First-principles data

| Crystal | Space group | Method | Result |
|---|---|---|---|
| Ba1 Pt1 Si3 | I4mm | optB88-vdW | cell volume V (10 atoms) 203.1 Å³ |
| Cs2SeF2Br3Cl | Fmm2 | LDA | cell volume V 1004 Å³; number of atoms in the cell 36 |
| S5 Se1 Sn2 Zr1 | Cm | LDA | cell volume V (18 atoms) 399.5 Å³ |
| V11Pt | Immm | PET-OMAD-S (machine-learned potential) | cell volume V (Z = 2) 312.1 Å³ |
| F2 Ga1 H1 O1 | Pna2_1 | GGA-PBE | cell volume V (20 atoms) 214.0 Å³ |
| LiOH | P4/nmm | LDA | cell volume V (6 atoms) 47.64 Å³ |
| Ca8 Ga1 O32 Sr23 | P4/mmm | r2SCAN0 | cell volume V (64 atoms) 1026 Å³; volume per atom 16.03 Å³ |
| antimony telluride | R-3m | LDA | cell volume V (hexagonal axes, Z = 3) 457.9 Å³ |
| Mo1 Se2 Te2 V1 | P3m1 | rev-vdW-DF2 | cell volume V 135.7 Å³; number of atoms in the cell 6 |
| Ga1 Ge2 Mg1 Sr1 | I-4m2 | optB86b-vdW | cell volume V 226.2 Å³; number of formula units Z 2 |
| Ba6 O12 W1 | R-3 | r²SCAN | cell volume V (hexagonal axes, Z = 3) 1035 Å³ |
| Bi1 Cu1 Sn1 Te3 | P2_1/m | PET-MAD-S 1.6 (machine-learned potential) | cell volume V (Z = 2) 380.4 Å³; volume per atom 31.70 Å³ |
| Cd1 Te6 Zn5 | P3m1 | r²SCAN | cell volume V 355.6 Å³; number of atoms in the cell 12 |
| HgPbO3 | R3c | GGA-PBEsol | cell volume V (hexagonal axes, Z = 6) 422.2 Å³; volume per atom 14.07 Å³ |
| β-Sn | I41/amd | GFN1-xTB (tight binding) | cell volume V 88.92 Å³; number of atoms in the cell 4 |
| Al1 As1 O6 Sr2 | Fm-3m | PET-OMat-S (machine-learned potential) | cell volume V 445.5 Å³; number of atoms in the cell 40 |
| O5 Sb1 Ta1 | Pmmm | MACE-MPA-0 (machine-learned potential) | cell volume V 199.8 Å³; number of atoms in the cell 14; volume per atom 14.27 Å³ |
| Bi1 Mg1 O6 Sb1 | P4_2nm | r²SCAN | cell volume V 215.3 Å³; number of atoms in the cell 18; volume per atom 11.96 Å³ |
| Mo2 Nb1 Ta8 Ti1 | P-1 | GGA-PBEsol | cell volume V 205.4 Å³; number of atoms in the cell 12 |
| Ag1 Ca1 Pd1 Si2 | I-4m2 | r2SCAN+D3(BJ) | cell volume V (10 atoms) 177.8 Å³ |
| CsCl-type CoGa | - | LAK | cell volume V (2 atoms) 24.01 Å³; volume per atom 12.01 Å³ |
| Ge1 Si2 Sn1 | Fmm2 | GFN1-xTB (tight binding) | cell volume V (16 atoms) 415.0 Å³ |
| Cu2 Si2 Th1 | P4/nmm | GGA-PBEsol | cell volume V 162.1 Å³; number of atoms in the cell 10 |
| Au1 B4 Ba2 Ir2 Rh1 | C222 | r²SCAN | cell volume V (20 atoms) 355.7 Å³; volume per atom 17.78 Å³ |
| TaMo2 | Fmmm | EAM (force field) | cell volume V (12 atoms) 195.3 Å³ |
| F3 Ge2 Li7 O6 | Cmc2_1 | r2SCANh | cell volume V 737.3 Å³; number of atoms in the cell 72 |
| Hf3 S6 Sr1 | C2/m | r2SCAN+rVV10 | cell volume V (Z = 2) 473.8 Å³; volume per atom 23.69 Å³ |
| Mg2Cd2S3Se | P4/mmm | r²SCAN | cell volume V 158.6 Å³; number of formula units Z 1 |
| S2 Se2 Sn1 W1 | P-6m2 | HSE06+D3(BJ) | cell volume V (Z = 1) 120.8 Å³ |
| Cs4 Pt1 Sn9 | I4mm | GGA-PBEsol | cell volume V 1201 Å³; number of formula units Z 2 |
| Cd2 Te3 Zn1 | Immm | r²SCAN | cell volume V 319.5 Å³; number of formula units Z 2 |
| Ag1 In2 K1 Se2 | P-3m1 | SevenNet-0 (machine-learned potential) | cell volume V (Z = 1) 163.9 Å³ |